Computed values

KAu3Cd4 (P4/mmm) was studied in r²SCAN, harmonic, at constant volume, where its isochoric heat capacity at 298 K from r2SCAN harmonic lattice dynamics equals 196.0 J/(mol K).
Hf$_2$SnC MAX phase was studied in r²SCAN, harmonic, at constant volume, where its isochoric heat capacity at 298 K from r2SCAN harmonic lattice dynamics equals 86.0 J/(mol K).
Mg$_{16}$Ge$_7$Si$_8$CN$_{32}$ (Cm, #8) was studied in r²SCAN, harmonic, at constant volume, where its isochoric heat capacity at 298 K from r2SCAN harmonic lattice dynamics equals 1011 J/(mol K).
ZrSnO$_4$ (P2/c, #13) was studied in r²SCAN, harmonic, at constant volume, where its isochoric heat capacity at 298 K from r2SCAN harmonic lattice dynamics equals 112.8 J/(mol K).